Computed values

At the r2SCAN level, Hf8In3GaC4 [Imm2, No. 44] shows a unit-cell volume of 550.5 Å³ and a number of formula units Z of 2.